[r2SCAN meta-GGA] MoMg3N4 (space group C2/m, No. 12): isochoric molar heat capacity at 50 K = 10.4 J/(mol K), isochoric molar heat capacity at 100 K = 43.2 J/(mol K), isochoric molar heat capacity at 200 K = 105.6 J/(mol K), isochoric molar heat capacity at 298 K = 141.6 J/(mol K), isochoric molar heat capacity at 600 K = 180.8 J/(mol K), isochoric molar heat capacity at 1000 K = 192.0 J/(mol K)